DFT results

r²SCAN+U gives TiNiCu₂O₄ (Pbcm) a shear modulus G of 50 GPa and a tensile modulus of 135 GPa.
r2SCAN gives Sn2BiSbSe5 (Cmc21) a V/N of 30.5 A^3/atom.